- S3SeZn4 [No. 215]: DFT-r2SCAN mean longitudinal optical phonon energy 39 meV
- AsBePSi [No. 24]: DFT-r2SCAN mean longitudinal optical phonon energy 60 meV
- AlInN2 [No. 33]: DFT-r2SCAN mean longitudinal optical phonon energy 83 meV
- AsCa2SbZn [No. 11]: r2SCAN+rVV10 and r2SCAN mean longitudinal optical phonon energy 25 meV
- PbS [No. 139]: r2SCAN+rVV10 and r2SCAN mean longitudinal optical phonon energy 25 meV
- AlSb3Sr3 [No. 64]: r2SCAN+rVV10 and r2SCAN mean longitudinal optical phonon energy 20 meV
- AuRbS [No. 63]: r2SCAN+rVV10 and r2SCAN mean longitudinal optical phonon energy 14 meV
- CsLaO12P4 [No. 4]: DFT-r2SCAN mean longitudinal optical phonon energy 41 meV